Simulation summary

## Ca2CrMoO6 (C2/m)
r2SCAN+U results
cell volume: 227.2 Å³
number of atoms in the cell: 20

## monoclinic Pb6MgZnSe8 (P2/m, #10)
GFN1-xTB (tight binding) results
cell volume: 396.1 Å³
number of formula units Z: 1

## triclinic calcium pyrovanadate (P-1, #2)
DFT (PBEsol) results
cell volume (Z = 2): 286.3 Å³
volume per atom: 13.01 Å³

## InGaSbAs (P3m1)
MACE-MPA-0 (machine-learned potential) results
cell volume (12 atoms): 359.5 Å³